First-principles data

We ran r2SCAN meta-GGA on 4H-Ag [P63/mmc] and found that its maximum phonon frequency is 165 1/cm, its arithmetic mean of the phonon frequencies is 106 1/cm, its Θ_D from the first moment of the phonon DOS is 203 K, its width of the largest phonon bandgap is 0 1/cm, its ZPE is 19.7 meV per atom and its mass-specific isochoric heat capacity at 298 K is 0.226 J/(g K). Measurements on Ag (Fm-3m) find a Debye temperature of 214 K (from elastic constants, from room-temperature elastic data).
When Ga₂TlRbTe₃ [P2/m] is calculated with r2SCAN+rVV10, the density ρ is 5.59 g/cm^3, the E_hull (compound itself excluded from the hull) is 20 meV per atom and the cohesive energy (E_coh) is 2.99 eV per atom.
We ran SevenNet-0 (machine-learned potential) on W₂MoInSe₃ [P2₁/m] and found that its enthalpy of formation is -0.4 eV per atom.
When Be₂Cs₂F₇ [C2/m] is calculated with r2SCAN meta-GGA, the volume magnetization μ_0M is 0.063 T and the Fermi-level spin polarization is -100 %.
We ran r2SCAN + spin-orbit coupling on electrons in Bi2Se2S [R3m] (remark: The undoped crystal's own electrons and holes change the coefficient by 10 μV/K or more up to 10¹⁹ per cm³ at 600 K and up to 10¹⁹ at 900 K, and the second set's often at heavier doping and lower temperature too. Those values hang on the gap, and on giving electrons and holes the same relaxation time. r2SCAN usually makes a gap too narrow. HSE06 gives these bands a gap of 0.38 eV) and found that its largest ratio of power factor to scattering time at 300 K is 2.1 ×10¹⁰ W/(m K² s), its largest ratio of power factor to scattering time at 600 K is 6.9 ×10¹⁰ W/(m K² s) and its largest ratio of power factor to scattering time at 900 K is 12 ×10¹⁰ W/(m K² s).
We ran r2SCAN+rVV10 on C28H38Cl2Cu2N2P2PtS2 [P-1] and found that its band gap pressure coefficient is -32.8 meV/GPa, its calculated change in band gap per unit volumetric strain is 0.34 eV, its calculated rate of change of the minimum vertical gap with the natural logarithm of volume is 0.42 eV and its bulk modulus under hydrostatic loading is 10.4 GPa.
When WCoY₂O₆ [R-3] is calculated with r2SCAN meta-GGA (remark: doubtful: the run may have ended in a false, metastable or unconverged electronic or spin state), the net magnetic moment μ is 0.1 μB per atom.
When BaLa2Cu [R-3m] is calculated with PET-OMat-S (machine-learned potential) (remark: doubtful: it relaxed to a cell whose proportions differ from the given one's by over 8%), the cell volume per atom is 39 Å³/atom.
When MgYLa₂ [I4/mmm] is calculated with r2SCAN meta-GGA, the volume scaling exponent of the magnetic moment is 1.51 and the bulk modulus under hydrostatic loading is 30.8 GPa.
We ran G0W0 from r2SCAN, before the exciton on Ti₂AgLaO₆ [R32] and found that its calculated G₀W₀ quasiparticle gap (excitonic effects neglected) is 3.18 eV.
When a substitutional zirconium impurity at the lanthanum site in MoLa₂O₆ [I4₁/acd] is calculated with r2SCAN with HSE06 band edges (remark: further charges may be stable), the trap level E_t − E_v (+/0) is 2.95 eV and the trap depth E_c − E_t (+/0) is 1.05 eV.
We ran DFT (PBEsol) on KTlSc4Te8 [R3m] and found that its compression modulus is 25 GPa.
We ran r2SCAN+rVV10 on Te₂I [Pnma] and found that its avg. Bader vol. (Te) is 34.0 Å³ and its avg. Bader vol. (I) is 43.2 Å³.
When SmCuO3 [Pm-3m] is calculated with PBEsol+SOC, the N(E) within ~0.2 eV of E_F is 1.528 states/eV per atom, the largest atomic spin magnetic moment is 5.065 μ_B and the maximum on-site orbital magnetic moment (absolute value) is 1.766 μ_B.
When La2PdGa3 [Fmmm] is calculated with r2SCAN meta-GGA, the Poisson's ratio is 0.37, the density ρ is 6.99 g/cm^3 and the bulk modulus under hydrostatic loading is 64.4 GPa.
We ran r2SCAN meta-GGA on Dy5S7 [C2/m] and found that its single-crystal elastic constant C11 is 135 GPa, its single-crystal elastic constant C12 is 56.8 GPa, its single-crystal elastic constant C13 is 61.3 GPa, its single-crystal elastic constant C22 is 163 GPa, its single-crystal elastic constant C23 is 46.7 GPa and its single-crystal elastic constant C33 is 138 GPa.